DFT results

Q: What does r²SCAN+rVV10 give for PO2Br (Pc)?
A: The formation energy per atom is -1.6 eV per atom.

Q: What does DFT (PBEsol) give for PdAuSn8 (C222)?
A: The formation energy per atom is -0.2 eV per atom.

Q: What does r2SCAN meta-GGA give for KZr2Te3 (P-6m2)?
A: The formation energy per atom is -1.1 eV per atom.

Task: estimate the r²SCAN+rVV10 result for o'-phosphorus(V) oxide (Pnma).
Answer: formation energy per atom -2.2 eV per atom
Experiment gives P2O5 (phase not stated) a formation enthalpy of -2.23 eV/atom (298 K, relative to white phosphorus).

Task: estimate the r²SCAN+U result for WO3 (R3c).
Answer: formation energy per atom -2.2 eV per atom
Measurements on WO3 (P21/c) find a formation enthalpy of -819.4 kJ/mol.

Q: What does r2SCAN meta-GGA give for Ac3IrPt2Sn3 (P-62m)?
A: The formation energy per atom is -1.0 eV per atom.

Q: What does r²SCAN+rVV10 give for Na3SnS3 (R-3)?
A: The formation energy per atom is -1.1 eV per atom.

Task: estimate the DFT (PBE) result for La2SbF2Br (P4mm).
Answer: formation energy per atom -2.6 eV per atom

Task: estimate the DFT (PBEsol) result for BGaAl2N4 (I-4).
Answer: formation energy per atom -1.1 eV per atom

Q: What does r2SCAN meta-GGA give for KCu4Te4 (R-3m)?
A: The formation energy per atom is -0.3 eV per atom.

Task: estimate the r²SCAN+rVV10 result for Y2Ni2I (P-6m2).
Answer: formation energy per atom -0.7 eV per atom

Task: estimate the MACE-MPA-0 (machine-learned potential) result for AgRhO2 (R-3m).
Answer: formation energy per atom -0.5 eV per atom

Task: estimate the r2SCAN meta-GGA result for CdP4 (P21/c).
Answer: formation energy per atom -0.1 eV per atom

Q: What does r²SCAN+rVV10 give for TlYZrS6 (C2/m)?
A: The formation energy per atom is -1.4 eV per atom.

Q: What does r²SCAN+rVV10 give for Zn(OH)2·3H2O (Cc)?
A: The formation energy per atom is -1.1 eV per atom.

Task: estimate the r2SCAN meta-GGA result for CuCl2 (cupric chloride) (C2/c).
Answer: formation energy per atom -0.7 eV per atom
In experiments on CuCl2 (C2/m), the formation enthalpy is -218 kJ/mol, or -0.753 eV/atom (298 K).